* MnPd9Cu2 (space group P4/mmm): r2SCAN electric field gradient V_zz at Mn -0.26 ×10²¹ V/m², Mn-site field-gradient asymmetry parameter 0.00, magnitude of the Mn quadrupole coupling constant 2.06 MHz, highest NQR transition frequency for Mn 0.618 MHz, electric field gradient V_zz at Cu 0.02 ×10²¹ V/m²
* cesium scandium chromium telluride (Cs3Sc2CrTe6) (space group C2/m): r²SCAN+rVV10 nearest-neighbour bond length d(Cr–Te) 2.82 angstrom, nearest-neighbour bond length d(Sc–Te) 2.95 angstrom, nearest-neighbour bond length d(Cs–Te) 3.72 angstrom
* SbS2 (space group P21): GLLB-SC calculated electronic band gap 1.92 eV
* sodium strontium antimonide (NaSrSb) (space group P63/mmc): MACE-MPA-0 (machine-learned potential) C11 34.12 GPa, C12 40.47 GPa, C13 9.13 GPa, C33 54.58 GPa, C44 14.85 GPa
* V3Ni2Rh3 intermetallic (space group Immm): r2SCAN plasma frequency 3.95 eV, rms Fermi velocity ⟨v_F²⟩^(1/2) 3.21 ×10⁵ m/s, interconnect figure of merit ρλ 11.2 ×10⁻¹⁶ Ω m², ω_p,min 2.50 eV, largest principal value of ω_p 4.61 eV, product of resistivity and electron mean free path along the most favourable axis 7.74 ×10⁻¹⁶ Ω m²
* cobalt silicide (Co3Si) (space group Fm-3m): r2SCAN Co 3d PDOS at E_F (states/eV/Co atom) 0.80, Si 3p PDOS at E_F (states/eV/Si atom) 0.22
* vanadium chloride (VCl3) (space group P-31m), two-dimensional crystal, 1 monolayer: LDA density of states N(E) averaged over approximately E_F ± 0.2 eV 1.074 states/eV per atom, electron spin polarization in an energy window around E_F 100 %, maximum spin magnetic moment on a single atom 1.822 μB
* indium gallium aluminum phosphide (InGa2Al2P5) (space group I-4m2): PBEsol (remark: doubtful: it relaxed to a cell whose proportions differ from the given one's by over 8%) cell volume per atom 21.2 Å^3/atom
* Mg2SeS (space group Pna21), (010) surface: r2SCAN surface energy γ 0.57 J m⁻²
* nowackiite (Cu6Zn3As4S12), (11-20) surface, outermost layer CuS, subsurface ZnS, from the bulk band edges: HSE06 surface ionization potential (IP) 5.24 eV
* CaZr(SO4)3 (space group R3c), H interstitial: DD-RSH-CAM ε(+/-) − E_v 6.54 eV, E_c − ε(+/-) 2.55 eV
* BaPdGe2 (space group R-3m): PBEsol (remark: without LO-TO splitting) top zone-centre optical mode 187 cm⁻¹
* T′-Nd2CuO4, (001) surface, outermost layer half a plane of CuO2, subsurface Nd: r2SCAN (remark: 4f levels left out) calculated band gap energy at the crystal face 0.11 eV
* yttrium platinum phosphide (YPt8P2) (space group C2/m): r2SCAN R at λ = 450 nm 54 %, R at λ = 550 nm 56 %, R at λ = 633 nm 58 %, R at λ = 650 nm 59 %
* C14H16N2NiO6 (space group P21/c): r²SCAN+rVV10 net magnetic moment μ 0.05 μB per atom
* calcium zirconium selenide (CaZr4Se8) (space group R-3m): r²SCAN+rVV10 interband imaginary permittivity ε″ at 0.5 eV 4.1, interband imaginary permittivity ε″ at 0.75 eV 0.62, interband imaginary permittivity ε″ at 1 eV 0.16, interband imaginary permittivity ε″ at 1.25 eV 0.07, interband imaginary permittivity ε″ at 1.5 eV 0.10, interband imaginary permittivity ε″ at 2 eV 6.1
* CsSrHF2 (space group P4/mmm): r2SCAN calculated electronic band gap 4.42 eV
* BaCaSn intermetallic, (001) thin film, thickness ≈ 10 Å, Mg substituted for the outermost Ba: r2SCAN ionization potential (IP) 3.22 eV
* Ruddlesden-Popper Ba2SnO4 (space group I4/mmm): DD-RSH-CAM calculated electronic band gap 5.63 eV
* yttrium carbide (Y8C5) (space group C2/m): r2SCAN bulk modulus B_0 78 GPa
* Ba6IrAgAu2 intermetallic (space group R3): r2SCAN number of electrons in occupied 5d states per Au atom 9.9, normalized first moment of the occupied Au 5d projected density of states about E_F -4.67 eV
* PbHg4S4Se (space group R3m), at the lattice parameters of CdHg4S4Se: PET-OMAD-S (machine-learned potential) lowest optical phonon frequency at Γ (imaginary shown as negative) -25.01 cm⁻¹
* BaSbAsO6 (space group P312), at 600 K: r2SCAN median mean free path of heat carriers 12 nm, median velocity of the phonons responsible for heat conduction 2.8 km/s, median lifetime of heat-carrying phonons 5.0 ps
* RbIn5S8 (space group C2/m), S on In's site, site 4i at 0.21 0 0.84, in the growth that favours it most: r²SCAN with HSE06 band edges (remark: further charges may be stable) formation energy (E_F = E_g/2) 1.16 eV